Calculated properties

## Ba4PdPt (C2/m)
r2SCAN+rVV10 results
energy above hull: 4 meV/atom
cohesive energy: 3.79 eV/atom
states at Fermi level: 0.45 per eV per atom
unenhanced Sommerfeld coefficient: 6.30 mJ/(mol K²)
density: 5.25 g/cm³
formation energy with spin-orbit coupling: -0.516 eV/atom

## SrZrNi10 (Pmmm)
r²SCAN results
energy above hull: 38 meV/atom
cohesive energy: 4.62 eV/atom
states at Fermi level: 0.76 per eV per atom
unenhanced Sommerfeld coefficient: 21.6 mJ/(mol K²)
density: 7.96 g/cm³

## (10-11)-oriented V7Fe6 surface (R-3m), 4.0 Å film
PBEsol+DMFT results
electronic heat capacity coefficient γ: 214.1 mJ/(mol K²)

## orthorhombic CV2, -2% uniaxial strain along [100]
PBEsol+DMFT results
electronic heat capacity coefficient γ: 4.191 mJ/(mol K²)
experiment: unstrained VC0.5 (alloy, orthorhombic, Pbcn): Sommerfeld coefficient 2.27 mJ/(mol K²)

## VTiCN (I41md)
PBEsol+DMFT results
electronic heat capacity coefficient γ: 6.136 mJ/(mol K²)

## Nd3Bi7 (Immm)
ab initio molecular dynamics (r2SCAN+rVV10, at a learned potential's melting point) results
heat of fusion by ab initio dynamics: 182 kJ/mol
change of volume on melting: 4.7 %
volume of the crystal at the calculated melting point, by ab initio dynamics: 33.61 Å³ per atom
density of the melt at the calculated melting point, by ab initio dynamics: 8.95 g/cm³
mean diffusion coefficient of the melt's atoms at the calculated melting point, by ab initio dynamics: 1.1 10⁻⁵ cm²/s
density of states at the Fermi level of the melt at the calculated melting point, by ab initio dynamics: 0.55 per eV and atom

## YAg8In3 (P3m1)
r²SCAN results
energy above hull: 81 meV/atom
cohesive energy: 2.95 eV/atom
states at Fermi level: 0.22 per eV per atom
unenhanced Sommerfeld coefficient: 6.4 mJ/(mol K²)
density: 8.96 g/cm³

## PtCu2Ni4 (P-1)
PBEsol+DMFT results
electronic heat capacity coefficient γ: 71.82 mJ/(mol K²)